- Li3CuTe2 (Ibam): r2SCAN nearest neighbours (Cu–Te) 2.70 Å, nearest neighbours (Li–Te) 2.74 Å
- ScTi2ZnC (P4/mmm): r2SCAN mean Bader charge (Sc) 1.54 e, mean Bader charge (Ti) 1.28 e, mean Bader charge (Zn) -1.74 e, mean Bader charge (C) -2.37 e
- Sc2Pd3PtGa2 (Pn-3m, cubic): r2SCAN energy above competing phases 33 meV/atom, states at Fermi level 0.44 per eV per atom
- 4H-silicon carbide, complex formed by a scandium-for-silicon substitution and a phosphorus-for-carbon substitution: HSE06 binding energy (positive if they attract) (Fermi level at the valence band's top) 0.43 eV, binding energy (positive if they attract) (Fermi level at mid-gap) 0.60 eV, binding energy (positive if they attract) (Fermi level at the conduction band's bottom) 0.60 eV, binding energy (positive if they attract) (between neutral defects) 3.27 eV